Computed values

SnTl$_4$Te$_3$ (I4/mcm, tetragonal); r²SCAN+rVV10; minimum Tl–Te interatomic distance 3.15 Å; minimum Sn–Te interatomic distance 3.26 Å
CuTa$_2$P (P2$_1$/m, monoclinic); DFT (r2SCAN); number of electrons in occupied 5d states per Ta atom 4.3; normalized first moment of the occupied Ta 5d projected density of states about E$_F$ -3.06 eV; number of electrons in occupied 3d states per Cu atom 9.5; normalized first moment of the occupied Cu 3d projected density of states about E$_F$ -4.59 eV; number of electrons in occupied 3p states per P atom 3.7; normalized first moment of the occupied P 3p projected density of states about E$_F$ -5.83 eV
RhTaTi$_2$ (P4/mmm, tetragonal); DFT (r2SCAN); elastic modulus c$_{11}$ 259 GPa; elastic modulus c$_{12}$ 163 GPa; elastic modulus c$_{13}$ 136 GPa; elastic modulus c$_{33}$ 234 GPa; elastic modulus c$_{44}$ 97.1 GPa; elastic modulus c$_{66}$ 73.0 GPa
CaBa$_2$CsGe$_4$ (Pmmn, orthorhombic), (001) face; DFT (r2SCAN); vacuum work function 1.06 eV
Cs2CaZn2Se3S (Cm); PET-OMat-S (machine-learned potential); lowest zone-centre optic mode frequency (negative when imaginary) 43.10 cm⁻¹
Mg2NbB6 (P6/mmm); DFT (r2SCAN); average Bader volume of Mg 4.7 Å^3; average Bader volume of Nb 12.5 Å^3; average Bader volume of B 10.3 Å^3
chalcopyrite ZnGeSb$_2$ (I$\bar{4}$2d, tetragonal), ε$_{biax}$ = -3% in the (001) plane; DFT (r2SCAN); strain energy per atom 14.77 meV per atom; mean in-plane stress (negative in compression) -2.884 GPa
RhGaCuS$_4$ (P4$_1$22, tetragonal); DFT (r2SCAN); formation energy from the elements -0.59 eV per atom
AlGaHgTe$_3$Se (P1, triclinic); PBEsol+D3(BJ); hole effective mass (harmonic mean over directions) 0.187 m_0
CrTa$_3$ (P4/mmm, tetragonal); optPBE-vdW; average volume per atom 16.7 Å3/atom
VCu (P4/mmm), on the lattice of VPt; hybrid DFT (HSE06); calculated bandgap energy 0.00 eV
BaAg$_3$Na$_4$F$_{12}$ (Im$\bar{3}$, cubic); DFT (r2SCAN); DOS effective mass m$_d$* of the conduction band 38 m_0; N$_C$ (300 K) 5.9e+21 cm^-3; energy difference from the first conduction band to the next with the same spin 0.00 eV; E$_{CBM}$(opposite spin) − E$_{CBM}$ 3.14 eV; hole density-of-states effective mass 44 m_0; effective DOS N$_v$ (T = 300 K) 7.4e+21 cm^-3
Mo$_2$TiN (P4/nmm, tetragonal); SCAN; formation energy from the elements -0.89 eV per atom
B$_4$P$_2$AsSb (P3m1, trigonal); DFT (r2SCAN); density 4.561 g/cm^3; average nearest-neighbor distance 2.025 Å; lattice parameter along the a axis 3.368 Å; length of lattice vector c 11.19 Å; mean bond length between the B site and its 4 nearest neighbours 2.076 Å
CsCoFe2Cl8 (P-1); r²SCAN+U+rVV10; saturation magnetic polarisation J$_s$ 0.21 T; DOS spin polarization at E$_F$ -100 %
P-3m1 Pr2O3(01-11) on I4122 CdAs2(100); r²SCAN+rVV10 with HSE06 band edges (remark: 4f levels left out); valence band offset ΔE$_v$ (positive if lower in CdAs$_2$) -2.68 eV; conduction band offset ΔE$_c$ (positive if lower in CdAs$_2$) 1.61 eV
Ge$_{0.18}$Sb$_{0.08}$Se$_{0.74}$ glass; r²SCAN with HSE06's shift (remark: a learned potential made the glass); refractive index at a wavelength of 1550 nm 2.600
Rb3La3US8 (R-3m); r²SCAN+rVV10; average volume per atom 31.8 Å3/atom
AuPt$_2$Ti$_2$ (P4/mbm, tetragonal); DFT (r2SCAN); Re ε$_r$ at 633 nm wavelength 0.69; imaginary part of the dielectric function at 633 nm 22
NiRaH$_4$ (Cmcm, orthorhombic); DFT (r2SCAN); 450 nm reflectance 31 %; 550 nm reflectance 29 %; 633 nm reflectance 29 %; 650 nm reflectance 28 %
Mo$_3$TiSe$_2$Te$_6$ (P3m1, trigonal); BEEF-vdW; density of states N(E) averaged over approximately E$_F$ ± 0.4 eV 0.296 states/eV per atom
AlSr$_3$N$_3$ (P6$_3$/m, hexagonal); DFT (r2SCAN); Al quadrupolar coupling magnitude 24.6 MHz; highest NQR transition frequency for Al 7.39 MHz; V$_{zz}$ at the N nucleus -2.09 ×10²¹ V/m²; η$_Q$(N) 0.23; N quadrupolar coupling magnitude 1.03 MHz; highest NQR transition frequency for N 0.835 MHz
Al$_3$Sr$_3$Ge$_2$SbO$_{14}$ (P321, trigonal), W substitutional on Sb (WSb); r²SCAN with HSE06 band edges; zero-phonon line (ZPL) for hole capture at q = 0 4.10 eV; Franck-Condon shift d$_{FC}$ for capture of a hole by a center of charge 0 1.16 eV; ⟨ħω⟩ (h⁺ capture, initial q = 0) 86 meV; Huang–Rhys factor (lower bound) for hole capture in the 0 charge state 13.5; photoluminescence peak energy for radiative recombination of a valence-band hole with the defect in charge state 0 2.94 eV
RhYbLiSb (F$\bar{4}$3m, cubic); SevenNet-0 (machine-learned potential) (remark: without LO-TO splitting); ω$_{max}$(Γ) 304 cm⁻¹